{"compound": "RbSrUBr6", "space_group": "P-31c", "method": "r2SCAN+U", "cell volume V [Å³]": 762.5, "number of formula units Z": 2}
{"compound": "NbIr2Al", "space_group": "Fm-3m", "method": "HSE", "cell volume V (16 atoms) [Å³]": 241.5, "volume per atom [Å³]": 15.09}
{"compound": "SbBPAs", "space_group": "R3m, #160", "method": "PET-OMAD-S (machine-learned potential)", "cell volume V (hexagonal axes, 12 atoms) [Å³]": 218.0}
{"compound": "CdPtSn", "space_group": "F-43m, #216", "method": "r²SCAN", "cell volume V (Z = 4) [Å³]": 260.5}
{"compound": "La2Pt2Ga3Ge3", "space_group": "C2, #5", "method": "SevenNet-l3i5 (machine-learned potential)", "cell volume V [Å³]": 414.1, "number of atoms in the cell": 20}
{"compound": "Pb5SnTe6", "space_group": "C2/m, #12", "method": "WC", "cell volume V [Å³]": 802.9, "number of formula units Z": 2}
{"compound": "Cd5Hg3S8", "space_group": "P3m1, #156", "method": "PET-OMat-S+D3(BJ) (machine-learned potential)", "cell volume V [Å³]": 408.1, "number of formula units Z": 1}
{"compound": "Zn4As5P3", "space_group": "P1, #1", "method": "r²SCAN", "cell volume V [Å³]": 263.6, "number of formula units Z": 1, "volume per atom [Å³]": 21.96}
{"compound": "MnNiS2", "space_group": "P-4m2, #115", "method": "r2SCAN+rVV10", "cell volume V [Å³]": 64.09, "number of atoms in the cell": 4, "volume per atom [Å³]": 16.02}
{"compound": "LiRhF4", "space_group": "Cmmm, #65", "method": "DFT-LDA", "cell volume V [Å³]": 125.6, "number of atoms in the cell": 12}
{"compound": "La3Ti4Si2N11", "space_group": "P4bm", "method": "revTPSS", "cell volume V [Å³]": 571.2, "number of formula units Z": 2}
{"compound": "antimony sulfide bromide", "space_group": "Pnma, #62", "method": "r²SCAN", "cell volume V (12 atoms) [Å³]": 340.2, "volume per atom [Å³]": 28.35}
{"compound": "Pd6CuAg2Zn3", "space_group": "P-1, #2", "method": "SG4", "cell volume V (Z = 1) [Å³]": 172.3, "volume per atom [Å³]": 14.36}
{"compound": "ordered MgS0.5Se0.5", "space_group": "P-4m2, #115", "method": "GGA-PBEsol", "cell volume V [Å³]": 97.10, "number of atoms in the cell": 4}
{"compound": "HfTi2NiCu2Al3", "space_group": "Amm2, #38", "method": "r²SCAN", "cell volume V [Å³]": 268.0, "number of formula units Z": 2, "volume per atom [Å³]": 14.89}
{"compound": "TiSi2C3", "space_group": "P3m1", "method": "GGA-PBEsol", "cell volume V [Å³]": 64.12, "number of formula units Z": 1}
{"compound": "AgIn8", "space_group": "I4/mmm, #139", "method": "r²SCAN", "cell volume V (18 atoms) [Å³]": 448.2}
{"compound": "CuBeGaSe3", "space_group": "I-42d", "method": "r²SCAN", "cell volume V [Å³]": 970.1, "number of atoms in the cell": 48, "volume per atom [Å³]": 20.21}
{"compound": "Hf4TiW", "space_group": "Amm2, #38", "method": "PET-OMat-S (machine-learned potential)", "cell volume V (12 atoms) [Å³]": 245.3, "volume per atom [Å³]": 20.45}
{"compound": "V15Mn", "space_group": "Cmmm, #65", "method": "r²SCAN", "cell volume V [Å³]": 421.1, "number of atoms in the cell": 32, "volume per atom [Å³]": 13.16}
{"compound": "In4N2PAs", "space_group": "P3m1, #156", "method": "GGA-PBEsol", "cell volume V (8 atoms) [Å³]": 164.7}
{"compound": "In4GaP2As3", "space_group": "R3m, #160", "method": "MACE-MPA-0 (machine-learned potential)", "cell volume V (hexagonal axes) [Å³]": 821.6, "number of formula units Z": 3}
{"compound": "antifluorite dirubidium selenide", "space_group": "Fm-3m, #225", "method": "rSCAN", "cell volume V [Å³]": 521.3, "number of formula units Z": 4}
{"compound": "MgTa4InC2", "space_group": "P-6m2", "method": "r²SCAN", "cell volume V (8 atoms) [Å³]": 124.8}